DFT results

crystal & symmetry & functional & result \\
\hline
MgSnN2 & P3m1 & PBE & unit cell volume 57.83 Å³; number of formula units Z 1 \\
SnO & P6₃mc, hexagonal & rev-vdW-DF2 & unit cell volume (4 atoms) 80.55 Å³ \\